First-principles data

| Formula | Functional | Remark | Vibrational entropy at 300 K [k_B per atom] | Zero-point energy [meV/atom] |
|---|---|---|---|---|
| melt-quenched amorphous Ge21Si18S61 | r2SCAN+rVV10 | a learned potential made the glass | 3.46 | 47.5 |
| melt-quenched amorphous Sb26Ge20S49Se5 | r2SCAN+rVV10 | a learned potential made the glass | 4.32 | 33.8 |
| melt-quenched amorphous Si0.87Al0.13O1.766N0.113 | r2SCAN+rVV10 | a learned potential made the glass | 1.64 | 104 |
| melt-quenched amorphous Mo76Fe15N9 | r²SCAN | a learned potential made the glass; some cells are partly ordered | 3.75 | 36.4 |
| melt-quenched amorphous 72Al2O3-28Ta2O5 (mol%) | r2SCAN+rVV10 | a learned potential made the glass | 1.90 | 84.8 |
| melt-quenched amorphous Si45N27H28 (ρ = 1.981 g/cm³) | r2SCAN+rVV10 | a learned potential made the glass | 1.49 | 131 |
| melt-quenched amorphous SiO1.479N0.347 | r2SCAN+rVV10 | a learned potential made the glass | 1.53 | 106 |
| melt-quenched amorphous Al0.63Si0.37O0.674N0.674 | r2SCAN+rVV10 | a learned potential made the glass | 1.43 | 99.4 |
| melt-quenched amorphous SiO0.494N1.004 | r2SCAN+rVV10 | a learned potential made the glass | 1.30 | 110 |
| melt-quenched amorphous Zr67N33 | r²SCAN | a learned potential made the glass; some cells are partly ordered | 3.16 | 47.8 |
| melt-quenched amorphous 64.1SnO2-25.4ZnO-10.5In2O3 (mol%) | r2SCAN+rVV10 | a learned potential made the glass | 2.51 | 65.3 |
| amorphous Si71Ge15Al14 oxide | r2SCAN+rVV10 | a learned potential made the glass | 1.79 | 99.1 |
| amorphous Si84Ba6Al5B5 oxynitride with 80% N | r2SCAN+rVV10 | a learned potential made the glass | 1.40 | 108 |
| melt-quenched amorphous 66.7SiO2-20K2O-13.3P2O5 (mol%) | r2SCAN+rVV10 | a learned potential made the glass | 2.23 | 92.9 |
| a-Fe69P24B7 | r²SCAN | a learned potential made the glass | 3.18 | 45.0 |
| melt-quenched amorphous 46.6Ga2O3-36.6SiO2-6.1In2O3-10.7ZnO (mol%) | r2SCAN+rVV10 | a learned potential made the glass | 2.20 | 78.9 |